* IrH2Cl6 [C2/c]: r²SCAN+rVV10 mean Ir spin magnetic moment including the spin polarization it induces 1 μ_B
* Mg3Fe3O8 [R-3m]: r²SCAN+U saturation magnetization 0.48 T, degree of spin polarisation at the Fermi energy -99 %
* Na3ScNp2S6 [C2/m]: DFT-r2SCAN cell volume per atom 22.8 Å³ per atom
* Nb4CoSi [P4/mcc]: DFT-r2SCAN D_calc 7.97 g/cc, signed distance to the hull of all other phases (positive above) 25 meV atom⁻¹, cohesive energy per atom 6.18 eV/atom, DOS at the Fermi level 0.88 per eV per atom